First-principles data

At the HSE level, a Pb-on-Si substitution (PbSi) in glassy Si3N4 (remark: this method missed its lab check in oxides; a learned potential made the glass; only 3 of 6 sites gave a value) shows a spread (1σ) across sites of the vertical defect level above E_v for charge 0 to -1 of 0.83 eV, a spread (1σ) across sites of the vertical defect level above E_v for charge -1 to 0 of 0.43 eV and a spread (1σ) across sites of the vertical defect level above E_v for charge -2 to -1 of 0.37 eV.

At the r2SCAN+SOC level, anti-CdCl2-type dicesium oxide (space group R-3m, rhombohedral) shows an intrinsic S_aa(900 K) of -772 μV K⁻¹ and a c-axis Seebeck coefficient α_c (undoped, T = 900 K) of -842 μV K⁻¹.

According to r2SCAN with HSE06 band edges, a Mo-on-Ga substitution (MoGa) in wurtzite gallium mononitride (space group P63mc, hexagonal) (remark: further charges may be stable) has a zero-phonon line for electron capture in charge state +2 of 1.80 eV, a Franck–Condon shift for electron capture at charge +2 of 0.51 eV, a mean phonon energy ħω for electron capture at q = +2 of 79 meV, a lower bound to the Huang-Rhys S factor for electron capture at a centre in charge state +2 of 6.5, a classical ΔE_b for nonradiative electron capture at charge +2 of 0.81 eV and a PL peak position for radiative electron capture by the +2 charge state of 1.29 eV.

According to r²SCAN, TiCoPt2 (space group I4/mmm) has a total magnetic moment per atom of 0.45 Bohr magnetons per atom.

At the r2SCAN+rVV10 shifted to the HSE06 gap level, Sr3PbTe4 (space group Pmmm) shows a long-wavelength refractive index of 2.74, a high-frequency relative permittivity of 7.51, a real refractive index (589 nm) of 3.37, an optical birefringence (λ → ∞) of 0.219, a birefringence at 589 nm of 1.068 and an optical absorption edge at 1 μm⁻¹ (direct transitions only) of 2.18 eV.

According to r²SCAN, MgV2O6 (space group C2/m) has a static dielectric constant ε_0 of 11.3.

According to r²SCAN, SnHgSe (space group Cmme, orthorhombic) has a cell length a of 5.988 Å, a cell length b of 6.054 Å, a unit cell dimension c of 9.183 Å, a mass per unit volume of 7.948 g/cm^3, an average nearest-neighbor distance of 2.829 Å and a mean nearest-neighbour (NN) distance of mercury for a coordination number of 8 of 3.283 Å.

According to r²SCAN, SrMg2WN4 (space group Pmn21) (at 300 K) has a lattice thermal conductivity along the a axis within a single 100 nm grain of 6.2 W/mK, a κ_L along b in a single 100 nm grain of 3.2 W/mK and a c-axis lattice thermal conductivity of a single 100 nm grain of 4.8 W/mK.

According to HSE, Ta2CrF12 (space group P-1, triclinic) has a high-frequency relative permittivity of 2.26, an optical refractive index of 1.50, a birefringence of 0.006, a reflectance R (hν < E_g) of 0.040 and an α_e of 14.3 Å³ per formula unit.

At the r2SCAN+rVV10 level, Na2ErScTe4 (space group P2/m) (remark: 4f levels left out) shows an E_above_hull of 5 meV atom⁻¹, a mass per unit volume of 5.41 g/cm^3 and a formation enthalpy with spin-orbit coupling of -1.462 eV per atom.

According to r²SCAN, GaAu6Si (space group P-1, triclinic) has a DOS at the Fermi level (SOC included) of 0.34 per eV per atom.

According to MACE-MPA-0 (machine-learned potential), SnIn2P (space group P63/mmc, hexagonal) has a bulk modulus of 47 GPa.

At the r2SCAN+rVV10 level, InSe monolayer in contact with Cr(100) (remark: the sheet didn't stay whole) shows a work of separation without relaxation of 4.978 J m-2, a height of the monolayer above the substrate surface of 1.662 Å, a contact work function of 4.156 eV and a change in E_vac after adding the 2D layer of 1.188 eV.

At the r²SCAN level, Ga8SbAs7 (space group F-43m, cubic) shows a Fröhlich α for holes of 0.12 and a dimensionless Fröhlich coupling strength for conduction electrons of 0.044.

At the GGA-PBEsol level, SnFeRuZr (space group P-43m, cubic) shows a theoretical electronic band gap of 0.00 eV.

According to r²SCAN, Zn3Au4Ag2 (space group C2/m, monoclinic) has a V_zz(Ag) of 5.91 ×10²¹ V/m² and a η_Q(Ag) of 0.56.

According to r²SCAN, PdLi2Rb3F9 (space group P-3m1, trigonal) has an E_above_hull of 18 meV atom⁻¹, a cohesive energy of 3.77 eV per atom and a mass per unit volume of 4.05 g/cm^3.

At the r²SCAN level, zinc hydroxide fluoride (space group Pnma, orthorhombic) shows an average Bader volume of Zn of 8.9 Å^3, an average Bader volume of O of 13.6 Å^3, an average Bader volume of H of 1.9 Å^3 and an average Bader volume of F of 13.0 Å^3.

According to HSE, MgNiO2 (space group P4/mmm) (remark: doubtful: it includes the strain energy of another functional's geometry) has a formation energy per atom of -2.18 eV per atom.

At the r²SCAN level, Sr2Pd5Zn4 (space group Fmmm) shows a formation energy per atom of -0.61 eV per atom.

At the r²SCAN level, Sn2InRh2 (space group Pmmn, orthorhombic) shows an elastic stiffness constant C44 of 44.0 GPa, an elastic stiffness constant C55 of 50.4 GPa and an elastic stiffness constant C66 of 34.1 GPa.

According to LDA, ZnLi3Ir2Mg2 (space group C222, orthorhombic) (remark: doubtful: it includes the strain energy of another functional's geometry) has a formation energy per atom of -0.15 eV per atom.

At the r²SCAN level, Ir7Y2B3 (space group P6/mmm, hexagonal) shows a R at λ = 450 nm of 53 %, a R at λ = 550 nm of 53 %, a R at λ = 633 nm of 54 % and a R at λ = 650 nm of 53 %.

At the r²SCAN level, a-Si0.56Ca0.35Al0.09O1.27N0.22 (remark: a learned potential made the glass) shows a static k value of 8.830.

According to r²SCAN, TiPd3In (space group C2/m) has a partial DOS of Ti 3d states at E_F per eV and Ti atom of 0.86, a partial DOS of Pd 4d states at E_F per eV and Pd atom of 0.15, a partial DOS of In 5s states at E_F per eV and In atom of 0.052 and a partial DOS of In 5p states at E_F per eV and In atom of 0.28.

At the r2SCAN+U level, Ba2PbPuO6 (space group Fm-3m) shows a spontaneous magnetization of 0.28 T.

According to r2SCAN shifted to the HSE06 gap, Pu4MoO10 (space group R-3m) has an ordinary refractive index at 589 nm of 2.96 and a refractive index at 589 nm for light polarized along c of 3.00.

According to r²SCAN, InAlN2 (space group Pna21) has an atomic volume of 12.7 Å^3/atom.

At the r2SCAN+rVV10 level, the 119Sn Mössbauer effect in SnAcRbSe3 (space group P21/m, monoclinic) shows a tin isomer shift referenced to SnO2 or CaSnO3 of 2.89 mm/s, a Sn Mössbauer ΔE_Q of 0.98 mm/s, a V_zz(Sn) of -11.8 ×10²¹ V/m² and a η_Q(Sn) of 0.09.

At the r2SCAN+rVV10 shifted to the HSE06 gap level, ThNaRbCl6 (space group P-31c, trigonal) shows an optical absorption edge at 1 μm⁻¹ (direct transitions only) of 6.85 eV, a theoretical absorption onset relative to the band gap of 0.05 eV, an optical absorption edge at 10 μm⁻¹ (direct transitions only) of 7.00 eV, a direct optical absorption coefficient α at λ = 589 nm of 0.00 per μm and a photovoltaic efficiency limit of a 0.5 μm film from direct optical transitions of 0.0 %.

According to r2SCAN+rVV10, Eu5Cd2Sb5F (space group Cmcm) has an interband ε_2 at 3 eV of 15 and an interband ε_2 at 5 eV of 7.1.

According to r2SCAN+rVV10 with HSE06 band edges, P4/mmm TiAl(001) deposited on F-43m GaSb(100) (remark: this method failed a lab check: a barrier's change between two metals on one substrate) has an n-type Schottky barrier height of 0.31 eV and a p-type Schottky barrier height of 0.31 eV.